PBEsol predicts that ordered In0.25Ga0.5Al0.25As (P3m1) (remark: doubtful) has a lattice thermal conductivity along the c axis at 300 K of 11.39 W/(m K).